First-principles data

Calculations on RuFeAl2 in Fm-3m with PBEsol+DMFT yield an electronic specific-heat coefficient γ of 19.952 mJ/(mol K²).
With PBEsol+DMFT, we obtain for VHfSeTe3 in Pm (fixed HfNbSeTe3 cell) an electronic specific-heat coefficient γ of 38.970 mJ/(mol K²).